First-principles data

AMSET without the carriers' screening of phonons (r2SCAN's bands fitted to HSE06's, with spin-orbit coupling) run on trigonal RbPSe3 (P3121, trigonal) finished: AMSET-calculated hole mobility μh at 900 K = 1 cm² V⁻¹ s⁻¹, AMSET-calculated p-type power factor maximized over carrier concentration at 900 K = 2.3 μW/(cm K²), Seebeck coefficient calculated with AMSET at 900 K and a hole concentration of 10¹⁹ cm⁻³ = 547 μV/K, figure of merit zT at 900 K and optimal hole doping, using an assumed value of κl = 0.19, μh (AMSET, 900 K, second-best axis) = 1 cm² V⁻¹ s⁻¹, inverse hole lifetime due to polar phonons in the impurity-free crystal at 900 K = 693.6 per ps